First-principles data

We ran r2SCAN on cubic GaAl₃As₄ (P-43m) and found that its heat capacity per unit mass at 300 K is 0.397 J/g·K.
We ran r2SCAN on H-type La2Si2O7 (P-1) and found that its heat capacity per unit mass at 300 K is 0.437 J/g·K.